Calculated properties

Crystal  Space group  System  Functional  Remark  Result
CaPo  Fm-3m  electrons  r2SCAN + spin-orbit coupling  The undoped crystal's own electrons and holes change the coefficient by 10 μV/K or more up to 10¹⁸ per cm³ at 900 K, and the second set's often at heavier doping and lower temperature too. Those values hang on the gap, and on giving electrons and holes the same relaxation time. r2SCAN usually makes a gap too narrow. HSE06 gives these bands a gap of 1.21 eV  thermopower at 600 K for a doping level of 1e+18 cm⁻³ -577 uV/K; thermopower at 600 K for a doping level of 1e+19 cm⁻³ -380 uV/K; thermopower at 600 K for a doping level of 1e+20 cm⁻³ -192 uV/K; thermopower at 600 K for a doping level of 1e+21 cm⁻³ -59 uV/K
YBi2O4Br  P4/mmm, #123  holes in the valence band  HSE06 + spin-orbit coupling  -  thermopower at 600 K for a doping level of 1e+18 cm⁻³ 665 uV/K; thermopower at 600 K for a doping level of 1e+19 cm⁻³ 467 uV/K; thermopower at 600 K for a doping level of 1e+20 cm⁻³ 275 uV/K; thermopower at 600 K for a doping level of 1e+21 cm⁻³ 123 uV/K
Cs3VO(CO3)(O2)2  Cm, #8  electrons in the conduction band  HSE06 + spin-orbit coupling  The electrons are so heavy that they may hop rather than move in bands, which the calculation assumes  thermopower at 600 K for a doping level of 1e+18 cm⁻³ -736 uV/K; thermopower at 600 K for a doping level of 1e+19 cm⁻³ -538 uV/K; thermopower at 600 K for a doping level of 1e+20 cm⁻³ -339 uV/K; thermopower at 600 K for a doping level of 1e+21 cm⁻³ -139 uV/K
ordered Mg0.5Cd0.5O  Cm, #8  holes in the valence band  HSE06 + spin-orbit coupling  -  thermopower at 600 K for a doping level of 1e+18 cm⁻³ 745 uV/K; thermopower at 600 K for a doping level of 1e+19 cm⁻³ 547 uV/K; thermopower at 600 K for a doping level of 1e+20 cm⁻³ 349 uV/K; thermopower at 600 K for a doping level of 1e+21 cm⁻³ 151 uV/K
BaCu2P4  Fddd, #70  holes in the valence band  r2SCAN + spin-orbit coupling  The undoped crystal's own electrons and holes change the coefficient by 10 μV/K or more up to 10²¹ per cm³ at 300 K, up to 10²¹ at 600 K and up to 10²¹ at 900 K, and the second set's often at heavier doping and lower temperature too. Those values, of which some even have their sign reversed, hang on the overlap, and on giving electrons and holes the same relaxation time. r2SCAN can close a real gap. HSE06 gives these bands no gap  thermopower at 600 K for a doping level of 1e+18 cm⁻³ 1 uV/K; thermopower at 600 K for a doping level of 1e+19 cm⁻³ 1 uV/K; thermopower at 600 K for a doping level of 1e+20 cm⁻³ 5 uV/K; thermopower at 600 K for a doping level of 1e+21 cm⁻³ 29 uV/K
ZnSnAs2  R3m, #160  electrons in the conduction band  HSE06 + spin-orbit coupling  -  thermopower at 600 K for a doping level of 1e+18 cm⁻³ -63 uV/K; thermopower at 600 K for a doping level of 1e+19 cm⁻³ -125 uV/K; thermopower at 600 K for a doping level of 1e+20 cm⁻³ -120 uV/K
BaTiV2O8  C2/m  holes  r2SCAN + spin-orbit coupling  -  thermopower at 600 K for a doping level of 1e+18 cm⁻³ 741 uV/K; thermopower at 600 K for a doping level of 1e+19 cm⁻³ 542 uV/K; thermopower at 600 K for a doping level of 1e+20 cm⁻³ 345 uV/K; thermopower at 600 K for a doping level of 1e+21 cm⁻³ 153 uV/K
BaLa2O4  Cmcm  electrons  r2SCAN + spin-orbit coupling  -  thermopower at 600 K for a doping level of 1e+18 cm⁻³ -552 uV/K; thermopower at 600 K for a doping level of 1e+19 cm⁻³ -355 uV/K; thermopower at 600 K for a doping level of 1e+20 cm⁻³ -170 uV/K; thermopower at 600 K for a doping level of 1e+21 cm⁻³ -50 uV/K
Ba2BiScO6  Fm-3m  electrons  r2SCAN + spin-orbit coupling  -  thermopower at 600 K for a doping level of 1e+18 cm⁻³ -612 uV/K; thermopower at 600 K for a doping level of 1e+19 cm⁻³ -414 uV/K; thermopower at 600 K for a doping level of 1e+20 cm⁻³ -225 uV/K; thermopower at 600 K for a doping level of 1e+21 cm⁻³ -79 uV/K
Ca4PNSe  Cmcm  electrons  HSE06 + spin-orbit coupling  -  thermopower at 600 K for a doping level of 1e+18 cm⁻³ -478 uV/K; thermopower at 600 K for a doping level of 1e+19 cm⁻³ -283 uV/K; thermopower at 600 K for a doping level of 1e+20 cm⁻³ -114 uV/K
Zn3N2  Ia-3  holes  HSE06 + spin-orbit coupling  -  thermopower at 600 K for a doping level of 1e+18 cm⁻³ 722 uV/K; thermopower at 600 K for a doping level of 1e+19 cm⁻³ 524 uV/K; thermopower at 600 K for a doping level of 1e+20 cm⁻³ 327 uV/K; thermopower at 600 K for a doping level of 1e+21 cm⁻³ 141 uV/K
YBi2InO6  P21/c, #14  holes in the valence band  r2SCAN + spin-orbit coupling  -  thermopower at 600 K for a doping level of 1e+18 cm⁻³ 796 uV/K; thermopower at 600 K for a doping level of 1e+19 cm⁻³ 598 uV/K; thermopower at 600 K for a doping level of 1e+20 cm⁻³ 399 uV/K; thermopower at 600 K for a doping level of 1e+21 cm⁻³ 201 uV/K
chalcopyrite-type LiPN2  -  holes in the valence band  r2SCAN + spin-orbit coupling  -  thermopower at 600 K for a doping level of 1e+18 cm⁻³ 764 uV/K; thermopower at 600 K for a doping level of 1e+19 cm⁻³ 565 uV/K; thermopower at 600 K for a doping level of 1e+20 cm⁻³ 369 uV/K; thermopower at 600 K for a doping level of 1e+21 cm⁻³ 189 uV/K
Bi2Ti2O7  Fd-3m, #227  electrons in the conduction band  HSE06 + spin-orbit coupling  -  thermopower at 600 K for a doping level of 1e+18 cm⁻³ -731 uV/K; thermopower at 600 K for a doping level of 1e+19 cm⁻³ -533 uV/K; thermopower at 600 K for a doping level of 1e+20 cm⁻³ -337 uV/K; thermopower at 600 K for a doping level of 1e+21 cm⁻³ -154 uV/K
Bi10O12(SeO4)3  C2  holes  HSE06 + spin-orbit coupling  The holes are so heavy that they may hop rather than move in bands, which the calculation assumes  thermopower at 600 K for a doping level of 1e+18 cm⁻³ 768 uV/K; thermopower at 600 K for a doping level of 1e+19 cm⁻³ 569 uV/K; thermopower at 600 K for a doping level of 1e+20 cm⁻³ 371 uV/K; thermopower at 600 K for a doping level of 1e+21 cm⁻³ 173 uV/K
Tm2CdGe2  P4/mbm  holes  HSE06  -  thermopower at 600 K for a doping level of 1e+18 cm⁻³ 2 uV/K; thermopower at 600 K for a doping level of 1e+19 cm⁻³ 2 uV/K; thermopower at 600 K for a doping level of 1e+20 cm⁻³ 2 uV/K; thermopower at 600 K for a doping level of 1e+21 cm⁻³ 3 uV/K
tetragonal double perovskite Sr2GaSbO6  -  holes in the valence band  HSE06 + spin-orbit coupling  -  thermopower at 600 K for a doping level of 1e+18 cm⁻³ 789 uV/K; thermopower at 600 K for a doping level of 1e+19 cm⁻³ 590 uV/K; thermopower at 600 K for a doping level of 1e+20 cm⁻³ 392 uV/K; thermopower at 600 K for a doping level of 1e+21 cm⁻³ 196 uV/K
SnNb3S6  P6322, #182  holes in the valence band  HSE06 + spin-orbit coupling  -  thermopower at 600 K for a doping level of 1e+18 cm⁻³ 23 uV/K; thermopower at 600 K for a doping level of 1e+19 cm⁻³ 23 uV/K; thermopower at 600 K for a doping level of 1e+20 cm⁻³ 22 uV/K; thermopower at 600 K for a doping level of 1e+21 cm⁻³ 18 uV/K
Ag2SiTe3  Cc  electrons  HSE06 + spin-orbit coupling  -  thermopower at 600 K for a doping level of 1e+18 cm⁻³ -374 uV/K; thermopower at 600 K for a doping level of 1e+19 cm⁻³ -208 uV/K; thermopower at 600 K for a doping level of 1e+20 cm⁻³ -142 uV/K; thermopower at 600 K for a doping level of 1e+21 cm⁻³ -66 uV/K
Li4TiO4  Cmcm, #63  holes in the valence band  r2SCAN + spin-orbit coupling  -  thermopower at 600 K for a doping level of 1e+18 cm⁻³ 870 uV/K; thermopower at 600 K for a doping level of 1e+19 cm⁻³ 672 uV/K; thermopower at 600 K for a doping level of 1e+20 cm⁻³ 474 uV/K; thermopower at 600 K for a doping level of 1e+21 cm⁻³ 277 uV/K
Ca5Al2Sb6  Pbam, #55  electrons in the conduction band  r2SCAN + spin-orbit coupling  The undoped crystal's own electrons and holes change the coefficient by 10 μV/K or more up to 10¹⁹ per cm³ at 600 K and up to 10²⁰ at 900 K, and the second set's often at heavier doping and lower temperature too. Those values, of which some even have their sign reversed, hang on the gap, and on giving electrons and holes the same relaxation time. r2SCAN usually makes a gap too narrow. HSE06 gives these bands a gap of 0.55 eV  thermopower at 600 K for a doping level of 1e+18 cm⁻³ -55 uV/K; thermopower at 600 K for a doping level of 1e+19 cm⁻³ -276 uV/K; thermopower at 600 K for a doping level of 1e+20 cm⁻³ -165 uV/K; thermopower at 600 K for a doping level of 1e+21 cm⁻³ -31 uV/K
chalcopyrite ZnSiSb2  -  electrons in the conduction band  r2SCAN + spin-orbit coupling  The undoped crystal's own electrons and holes change the coefficient by 10 μV/K or more up to 10¹⁹ per cm³ at 900 K, and the second set's often at heavier doping and lower temperature too. Those values hang on the gap, and on giving electrons and holes the same relaxation time. r2SCAN usually makes a gap too narrow. HSE06 gives these bands a gap of 1.02 eV  thermopower at 600 K for a doping level of 1e+18 cm⁻³ -610 uV/K; thermopower at 600 K for a doping level of 1e+19 cm⁻³ -417 uV/K; thermopower at 600 K for a doping level of 1e+20 cm⁻³ -232 uV/K; thermopower at 600 K for a doping level of 1e+21 cm⁻³ -91 uV/K
CdBe4Te5  I-4m2, #119  electrons in the conduction band  HSE06 + spin-orbit coupling  -  thermopower at 600 K for a doping level of 1e+18 cm⁻³ -559 uV/K; thermopower at 600 K for a doping level of 1e+19 cm⁻³ -364 uV/K; thermopower at 600 K for a doping level of 1e+20 cm⁻³ -198 uV/K; thermopower at 600 K for a doping level of 1e+21 cm⁻³ -85 uV/K
KAg2PS4  I-42m, #121  electrons in the conduction band  HSE06 + spin-orbit coupling  -  thermopower at 600 K for a doping level of 1e+18 cm⁻³ -412 uV/K; thermopower at 600 K for a doping level of 1e+19 cm⁻³ -221 uV/K; thermopower at 600 K for a doping level of 1e+20 cm⁻³ -76 uV/K
Cu2SiSe3  Cc, #9  electrons in the conduction band  r2SCAN + spin-orbit coupling  The undoped crystal's own electrons and holes change the coefficient by 10 μV/K or more up to 10¹⁸ per cm³ at 900 K, and the second set's often at heavier doping and lower temperature too. Those values hang on the gap, and on giving electrons and holes the same relaxation time. r2SCAN usually makes a gap too narrow. HSE06 gives these bands a gap of 1.37 eV  thermopower at 600 K for a doping level of 1e+18 cm⁻³ -342 uV/K; thermopower at 600 K for a doping level of 1e+19 cm⁻³ -170 uV/K; thermopower at 600 K for a doping level of 1e+20 cm⁻³ -103 uV/K
Ba2CaGa2As4  C2/m, #12  holes in the valence band  HSE06 + spin-orbit coupling  -  thermopower at 600 K for a doping level of 1e+18 cm⁻³ 224 uV/K; thermopower at 600 K for a doping level of 1e+19 cm⁻³ 457 uV/K; thermopower at 600 K for a doping level of 1e+20 cm⁻³ 272 uV/K; thermopower at 600 K for a doping level of 1e+21 cm⁻³ 92 uV/K
HfTe5  Cmcm, #63  holes in the valence band  r2SCAN + spin-orbit coupling  The undoped crystal's own electrons and holes change the coefficient by 10 μV/K or more up to 10¹⁹ per cm³ at 300 K, up to 10²⁰ at 600 K and up to 10²⁰ at 900 K, and the second set's often at heavier doping and lower temperature too. Those values, of which some even have their sign reversed, hang on the gap, and on giving electrons and holes the same relaxation time. r2SCAN can close a real gap. HSE06 gives these bands a gap of 0.06 eV  thermopower at 600 K for a doping level of 1e+18 cm⁻³ -73 uV/K; thermopower at 600 K for a doping level of 1e+19 cm⁻³ -44 uV/K; thermopower at 600 K for a doping level of 1e+20 cm⁻³ 95 uV/K
NaMgAs  P4/nmm, #129  holes in the valence band  HSE06 + spin-orbit coupling  -  thermopower at 600 K for a doping level of 1e+18 cm⁻³ 674 uV/K; thermopower at 600 K for a doping level of 1e+19 cm⁻³ 477 uV/K; thermopower at 600 K for a doping level of 1e+20 cm⁻³ 286 uV/K; thermopower at 600 K for a doping level of 1e+21 cm⁻³ 118 uV/K
CsCl-type LiAg  Pm-3m  electrons  HSE06 + spin-orbit coupling  -  thermopower at 600 K for a doping level of 1e+18 cm⁻³ -5 uV/K; thermopower at 600 K for a doping level of 1e+19 cm⁻³ -5 uV/K; thermopower at 600 K for a doping level of 1e+20 cm⁻³ -5 uV/K; thermopower at 600 K for a doping level of 1e+21 cm⁻³ -5 uV/K
BiB2O4F  P32, #145  electrons in the conduction band  r2SCAN + spin-orbit coupling  -  thermopower at 600 K for a doping level of 1e+18 cm⁻³ -747 uV/K; thermopower at 600 K for a doping level of 1e+19 cm⁻³ -548 uV/K; thermopower at 600 K for a doping level of 1e+20 cm⁻³ -350 uV/K; thermopower at 600 K for a doping level of 1e+21 cm⁻³ -152 uV/K
BaY2O4  Pnma, #62  electrons in the conduction band  HSE06 + spin-orbit coupling  -  thermopower at 600 K for a doping level of 1e+18 cm⁻³ -541 uV/K; thermopower at 600 K for a doping level of 1e+19 cm⁻³ -345 uV/K; thermopower at 600 K for a doping level of 1e+20 cm⁻³ -162 uV/K; thermopower at 600 K for a doping level of 1e+21 cm⁻³ -37 uV/K
CaCuScSe3  P21/m, #11  electrons in the conduction band  HSE06 + spin-orbit coupling  -  thermopower at 600 K for a doping level of 1e+18 cm⁻³ -553 uV/K; thermopower at 600 K for a doping level of 1e+19 cm⁻³ -355 uV/K; thermopower at 600 K for a doping level of 1e+20 cm⁻³ -160 uV/K; thermopower at 600 K for a doping level of 1e+21 cm⁻³ -35 uV/K